tetragonal niobium nickel phosphide (Nb₅Ni₄P₄) in I4/m was studied in DFT (r2SCAN), where its net magnetization equals 0.0 Bohr magnetons per atom.

Within r²SCAN+rVV10, rhombohedral potassium ruthenium oxide (KRuO₃) in R-3c is found to have a net magnetization of 0.0 Bohr magnetons per atom.

tetragonal strontium ruthenium germanide (SrRu₂Ge₂) in I4/mmm was studied in DFT (PBE), where its net magnetization equals 0.0 Bohr magnetons per atom.

tetragonal magnesium hydride (MgH₂) in I4₁/amd was studied in DFT (r2SCAN), where its net magnetization equals 0.0 Bohr magnetons per atom.

Within hybrid DFT (HSE06), orthorhombic cesium sodium hafnium telluride (Cs₂Na₂HfTe₄) in C222 is found to have a net magnetization of 0.0 Bohr magnetons per atom.

orthorhombic FeCoBO₄ in Pnma was studied in DFT (r2SCAN), where its net magnetization equals 0.0 Bohr magnetons per atom.

orthorhombic potassium nickel aluminum oxide (KNi₂AlO₆) in Cmcm was studied in r²SCAN+rVV10, where its net magnetization equals 0.0 Bohr magnetons per atom.

Within DFT (r2SCAN), trigonal hafnium zirconium sulfide (HfZrS) in P-3m1 is found to have a net magnetization of 0.0 Bohr magnetons per atom.

Within DFT (PBE), FePCl8 in F-43m is found to have a net magnetization of 0.0 Bohr magnetons per atom.

Within DFT (r2SCAN), tetragonal YScIr₂ intermetallic in P4/mmm is found to have a net magnetization of 0.0 Bohr magnetons per atom.

Within DFT (r2SCAN), trigonal Li₃K₄As₇Te₇O₄₂ in P3 is found to have a net magnetization of 0.0 Bohr magnetons per atom.

Within r²SCAN+rVV10, tetragonal tin fluoride (SnF₄) in I4₁/amd is found to have a net magnetization of 0.0 Bohr magnetons per atom.

Within DFT (r2SCAN), orthorhombic chromium nickel boride (CrNiB₃) in Cmcm is found to have a net magnetization of 0.0 Bohr magnetons per atom.

The (100) face of tetragonal hafnium cobalt nickel silicide (HfCoNiSi₂) in I-4m2 (5.5 Å thin film) was studied in DFT (PBE), where its net magnetization equals 0.0 Bohr magnetons per atom.

hexagonal Ba₃Au intermetallic in P6₃22 was studied in DFT (r2SCAN), where its net magnetization equals 0.1 Bohr magnetons per atom.

Within hybrid DFT (HSE06), trigonal barium magnesium fluoride (Ba₂MgF₆) in P-3m1 is found to have a net magnetization of 0.0 Bohr magnetons per atom.